According to SevenNet-0 (machine-learned potential), Ir2Ni2Cu2AlGa5 (I4mm) (remark: doubtful: it relaxed to a cell whose proportions differ from the given one's by over 8%) has a unit cell volume of 326.3 Å³ and a number of formula units Z of 2.